Computed values

At the PBEsol+DMFT level, SnRu6Cr (P4/mmm) shows a largest screened d-shell local moment in the paramagnetic phase of 0.324 μB, a maximum instantaneous local moment of a d shell of 2.045 μB and a QP mass enhancement of 1.270.
According to PBEsol, PtNiCu2Al4 (Pmmm) has a compression modulus of 158 GPa.
At the PBEsol level, Cr2NiAg (P4/mmm) shows a compression modulus of 155 GPa.
At the r2SCAN+rVV10 level, Rb12GaGe4TaS18 (Cm) shows a volume per atom of 30.4 Å³ per atom.